Within r²SCAN, Ta6CoB2 (space group P-62m) is found to have an elastic shear modulus of 126 GPa and a Young's modulus (Y) of 323 GPa. Within r²SCAN, BiRuSe (space group P2_1/c) (T = 300 K) is found to have a phonon frequency below which 50% of the heat is carried of 45 cm⁻¹ and a phonon frequency below which 90% of the heat is carried of 97 cm⁻¹. PrMg (100) (Pm-3m) deposited on NiSi (001) (Pnma) was studied in r2SCAN+rVV10, where its ideal work of separation equals 3.22 J/m^2, its shortest distance across the interface equals 2.84 Å and its work function of PrMg minus that of NiSi equals -2.07 eV. Within r²SCAN, TlUTeO6 (space group Imma) is found to have a magnitude of the U spin magnetic moment with spin-orbit coupling of 0.82 μB. CsPbPO4 (space group Pnma) was studied in r²SCAN, where its Fröhlich polaron constant α of conduction electrons equals 5.91, its hole Fröhlich coupling constant equals 11.7 and its mean longitudinal optical phonon energy equals 30 meV. Within r²SCAN, La4Co2Sn5 (space group C2/m) is found to have a logarithmic volume derivative of the magnetic moment of 0.82 and a K of 59.8 GPa. Ba2Sn6Bi (space group P-3m1) was studied in r²SCAN, where its DOS(E_F) (with SOC) equals 0.49 per eV per atom. Within r²SCAN, a film of ZrC on CdS (0001) is found to have an interfacial energy σ of -0.57 J/m^2. Within r2SCAN+rVV10, Sr8Sb4OF2 (space group I4/mmm) is found to have a m*_DOS (electrons) of 0.35 m_0, an electron effective density of states (Nc) at 300 K of 5.2e+18 per cm³, an energy distance from the lowest conduction band to the next of 0.01 eV, an effective mass of a hole (m*_h) of 0.50 m_0, a hole DOS effective mass of 1.4 m_0 and a hole effective density of states (Nv) at 300 K of 4.2e+19 per cm³. a Ti5Si4 (001) (P4_12_12) contact on ThNiSn (100) (F-43m) was studied in r2SCAN+rVV10 with HSE06 band edges (remark: this method failed a lab check: a barrier's change between two metals on one substrate), where its n-SBH equals 0.10 eV and its p-SBH equals 0.14 eV. Na2LiNpI6 (space group R3) was studied in r2SCAN+U, where its ΔE_hull equals 24 meV/atom and its theoretical density equals 4.53 g/cm³. Within r²SCAN, alpha-quartz GeO2 (space group P3121) is found to have a theoretical density of 4.26 g/cm³ and a crystal binding energy relative to isolated atoms of 4.95 eV atom⁻¹. When it is measured, the density is 4.228 g/cm³ (hexagonal, α-quartz type) and the cohesive energy is 4.9094 eV per atom (hexagonal, 0 K). Y2Pt5Cu5 (space group Pmmm) was studied in r²SCAN, where its calculated band gap in the presence of spin-orbit coupling equals 0.00 eV. Ag2InF6 (space group P2_1/c) was studied in r²SCAN, where its net magnetization equals 0.1 Bohr magnetons per atom. Within GGA-PBEsol, Sc7Ge2Te2 (space group Imm2) is found to have an elastic shear modulus of 42 GPa and a Young's modulus (Y) of 108 GPa. Ca2PtSi (space group Cmcm) was studied in HSE06, where its volume per atom equals 22 Å^3/atom.